Calculated properties

With r2SCAN with HSE06 band edges, we obtain for substitutional tungsten on the niobium site (W_Nb) in copper niobium oxide (CuNbO3) (space group C2/m, monoclinic) (Wyck. 4i, x/a = 0.25, y/b = 0, z/c = 0.73) (remark: further charges may be stable) a number of unpaired electrons in the +1 charge state of 0.00 and a number of unpaired electrons in the 0 charge state of 1. With r²SCAN, we obtain for Al17O21N3 (space group P1, triclinic) (remark: signs depend on the cell's orientation) a piezoelectric strain tensor component d21 of 0.3 pC/N, a piezoelectric strain tensor component d22 of -0.6 pC/N, a piezoelectric strain tensor component d23 of 0.3 pC/N, a piezoelectric strain tensor component d24 of 0.1 pC/N, a piezoelectric strain tensor component d25 of 0.0 pC/N and a piezoelectric strain tensor component d26 of 0.1 pC/N. With r2SCAN+rVV10, we obtain for intermetallic NaGaSn (space group F-43m, cubic) a total magnetic moment per atom of 0.00 μB per atom. With r2SCAN+U, we obtain for Cs2V3MoF12 (space group R-3m) an average partial charge on cesium by Bader partitioning of 0.95 e, an average partial charge on vanadium by Bader partitioning of 1.81 e, an average partial charge on molybdenum by Bader partitioning of 2.17 e and an average partial charge on fluorine by Bader partitioning of -0.79 e.